Calculated properties

cesium cobalt germanide (CsCo3Ge4) (R-3m)
functional: r2SCAN+rVV10
fractional area of the dominant set of symmetry-equivalent faces on the Wulff polyhedron: 82 %
degree of flatness of the equilibrium particle shape: 8.17
elongation of the equilibrium crystal shape: 1

sodium zinc sulfide (Na2Zn5S6) (P-4m2)
functional: r2SCAN+rVV10
fractional area of the dominant set of symmetry-equivalent faces on the Wulff polyhedron: 44 %
degree of flatness of the equilibrium particle shape: 1.77
elongation of the equilibrium crystal shape: 1
nanoparticle formation energy (size 5 nm): -0.927 eV atom⁻¹